r²SCAN+rVV10 predicts that amorphous Si42Ge27Se26Te5 (remark: a learned potential made the glass) has a vibrational entropy at 300 K of 3.72 k_B per atom and a zero point energy E_ZP of 41.4 meV atom⁻¹.
r²SCAN gives Rh2VSi (rhodium vanadium silicide) (space group Cmcm) an E above hull of 18 meV atom⁻¹, a cohesive energy (E_coh) of 5.75 eV per atom, a density of states at the Fermi energy of 0.64 per eV per atom, a band-structure Sommerfeld coefficient γ_band of 6.04 mJ/(mol K²) and a mass per unit volume of 8.83 g/cm3.
r²SCAN gives Ti4SiBi2 (space group I4/mcm) an E above hull of 0.0 meV atom⁻¹, a cohesive energy (E_coh) of 4.50 eV per atom, a density of states at the Fermi energy of 0.94 per eV per atom, a band-structure Sommerfeld coefficient γ_band of 15.47 mJ/(mol K²), a mass per unit volume of 7.75 g/cm3 and a formation energy with SOC of -0.485 eV per atom.
r²SCAN gives intermetallic Ti5RhIr4 (space group P4/mmm) an E above hull of 27 meV atom⁻¹, a cohesive energy (E_coh) of 6.64 eV per atom, a density of states at the Fermi energy of 0.94 per eV per atom, a band-structure Sommerfeld coefficient γ_band of 22.1 mJ/(mol K²), a mass per unit volume of 12.44 g/cm3 and a formation energy with SOC of -0.900 eV per atom.
r²SCAN gives cadmium cyanamide (CdCN2) (space group C2/m) a mean linear thermal expansivity at 300 K of 9.610 10⁻⁶/K, a macroscopic Grüneisen parameter at 300 K of 1.220, an isobaric heat capacity C_p at T = 300 K of 70.00 J/(mol K) and a third-law entropy at 298.15 K of 83.20 J/(mol K).
r²SCAN+rVV10 predicts that C12H24Cl2CuMn2N4O8 (space group P-1) has a heat capacity at constant volume (50 K) of 138 J/(mol K), a heat capacity at constant volume (100 K) of 260 J/(mol K), a heat capacity at constant volume (200 K) of 413 J/(mol K), a heat capacity at constant volume (298 K) of 535 J/(mol K), a heat capacity at constant volume (600 K) of 827 J/(mol K) and a heat capacity at constant volume (1000 K) of 1028 J/(mol K).
r²SCAN+rVV10 gives amorphous Sb50As11Se39 (remark: a learned potential made the glass) a vibrational entropy at 300 K of 5.42 k_B per atom and a zero point energy E_ZP of 21.4 meV atom⁻¹.
r²SCAN gives CaSnF6 (calcium tin fluoride) (space group R-3) a S_vib at 50 K of 27.2 J/(mol K), a S_vib at 100 K of 73.6 J/(mol K), a S_vib at 200 K of 156.0 J/(mol K), a S_vib at 298 K of 218.4 J/(mol K), a S_vib at 600 K of 344.8 J/(mol K) and a S_vib at 1000 K of 443.2 J/(mol K).
PET-OMat, harmonic, on a structure that the potential relaxed and DFT didn't predicts that ZrErSbO5 (space group Pbcn) has a MLIP ratio of the top to the bottom of the first phonon gap (1 if gapless) of 1, a MLIP zero-point energy E_ZPE of 59.0 meV atom⁻¹ and a S_vib (298 K, MLIP) of 182.4 J/(mol K).
r²SCAN with the coupling to phonons gives C16 NiZr2 (space group I4/mcm) (spin-orbit: if heavy) a Sommerfeld coefficient γ (r2SCAN, SOC-corrected where applicable) of 13.07 mJ/(mol K²). In experiments on it, the Sommerfeld coefficient is 14.55 mJ/(mol K²) (CuAl2 type).
PBEsol+DMFT gives intermetallic Ir2CoGa (space group P4/mmm) (remark: not the ground state) a linear specific heat coefficient γ of 43.60 mJ/(mol K²).
r²SCAN predicts that La2PtSi3 (lanthanum platinum silicide) (space group Fmmm) has an E above hull of 0.0 meV atom⁻¹, a cohesive energy (E_coh) of 5.69 eV per atom, a density of states at the Fermi energy of 0.62 per eV per atom, a band-structure Sommerfeld coefficient γ_band of 8.70 mJ/(mol K²), a mass per unit volume of 7.00 g/cm3 and a formation energy with SOC of -1.094 eV per atom.
r²SCAN predicts that HfTi2Pd4As4 (hafnium titanium palladium arsenide) (space group Pm) has an E above hull of 19 meV atom⁻¹, a cohesive energy (E_coh) of 4.75 eV per atom, a density of states at the Fermi energy of 0.14 per eV per atom, a band-structure Sommerfeld coefficient γ_band of 3.7 mJ/(mol K²), a mass per unit volume of 8.84 g/cm3 and a formation energy with SOC of -0.780 eV per atom.
r²SCAN gives Eu3Mg5Si5 (europium magnesium silicide) (space group Pnma) an E above hull of 0.0 meV atom⁻¹, a cohesive energy (E_coh) of 3.41 eV per atom, a density of states at the Fermi energy of 0.14 per eV per atom, a band-structure Sommerfeld coefficient γ_band of 4.3 mJ/(mol K²) and a mass per unit volume of 4.16 g/cm3.
r²SCAN predicts that Gd (space group R-3m) has an E above hull of 21 meV atom⁻¹, a cohesive energy (E_coh) of 4.00 eV per atom, a density of states at the Fermi energy of 0.75 per eV per atom, a band-structure Sommerfeld coefficient γ_band of 1.77 mJ/(mol K²) and a mass per unit volume of 7.61 g/cm3. Experimentally, Gd (P63/mmc) has a cohesive energy of 4.12 eV per atom (heat of atomization) and a density of 7.901 g/cm³ (298 K). Experimentally, Gd (α, P63/mmc) has a Sommerfeld coefficient of 4.48 mJ/(mol K²).
r²SCAN predicts that intermetallic LaFe2In (space group Pmma) has an E above hull of 159 meV atom⁻¹, a cohesive energy (E_coh) of 4.09 eV per atom, a density of states at the Fermi energy of 0.78 per eV per atom, a band-structure Sommerfeld coefficient γ_band of 7.40 mJ/(mol K²) and a mass per unit volume of 7.32 g/cm3.
r²SCAN gives intermetallic FePd2Pt2 (space group I4/mmm) an E above hull of 8 meV atom⁻¹, a cohesive energy (E_coh) of 5.05 eV per atom, a density of states at the Fermi energy of 0.81 per eV per atom, a band-structure Sommerfeld coefficient γ_band of 9.55 mJ/(mol K²), a mass per unit volume of 14.98 g/cm3 and a formation energy with SOC of -0.198 eV per atom.
r²SCAN gives intermetallic Sr2MgPd2Zn (space group Ibam) an E above hull of 31 meV atom⁻¹, a cohesive energy (E_coh) of 3.02 eV per atom, a density of states at the Fermi energy of 0.33 per eV per atom, a band-structure Sommerfeld coefficient γ_band of 4.68 mJ/(mol K²) and a mass per unit volume of 5.40 g/cm3.
PBEsol+DMFT gives NaLaNiCuAs2 (space group P-6m2) (+1.6% biaxial strain in the (0001) plane) a linear specific heat coefficient γ of 7.926 mJ/(mol K²).
r²SCAN gives intermetallic Zn4Ga9Al11 (space group Cmmm) an E above hull of 112 meV atom⁻¹, a cohesive energy (E_coh) of 2.84 eV per atom, a density of states at the Fermi energy of 0.33 per eV per atom, a band-structure Sommerfeld coefficient γ_band of 18.7 mJ/(mol K²) and a mass per unit volume of 4.92 g/cm3.
r²SCAN+U gives strontium iron niobate (Sr2FeNbO6) (space group P21/c) a S_vib at 50 K of 15 J/(mol K), a S_vib at 100 K of 59 J/(mol K), a S_vib at 200 K of 150 J/(mol K), a S_vib at 298 K of 224 J/(mol K), a S_vib at 600 K of 379 J/(mol K) and a S_vib at 1000 K of 502 J/(mol K).
r²SCAN predicts that NiIr2Pt (space group I-4m2) has an E above hull of 66 meV atom⁻¹, a cohesive energy (E_coh) of 6.14 eV per atom, a density of states at the Fermi energy of 0.79 per eV per atom, a band-structure Sommerfeld coefficient γ_band of 7.48 mJ/(mol K²), a mass per unit volume of 19.42 g/cm3 and a formation energy with SOC of -0.001 eV per atom.
r²SCAN+rVV10 predicts that Sr8AsN4 (space group C2/m) has an E above hull of 52 meV atom⁻¹, a cohesive energy (E_coh) of 3.74 eV per atom, a density of states at the Fermi energy of 0.13 per eV per atom, a band-structure Sommerfeld coefficient γ_band of 4.0 mJ/(mol K²) and a mass per unit volume of 3.73 g/cm3.
r²SCAN+rVV10 predicts that non-crystalline Ti0.51Ta0.24Te0.25O2.12 (remark: a learned potential made the glass) has a vibrational entropy at 300 K of 2.33 k_B per atom and a zero point energy E_ZP of 71.1 meV atom⁻¹.